Computed values

revPBE run on CoAgO2 in R-3m finished: conventional cell volume (hexagonal axes, Z = 3) = 134.1 Å³
r2SCAN+rVV10 run on AgCdZnTe3 in C2/m finished: cell volume = 718.6 Å³, number of formula units Z = 4
r2SCAN+SOC run on In2Ga3As3Sb2 in R3m finished: unit cell volume (hexagonal axes, 30 atoms) = 825.9 Å³
DFT (r2SCAN) run on Sn2Ni2Sm in P4/nmm finished: unit-cell volume = 194.2 Å³, number of formula units Z = 2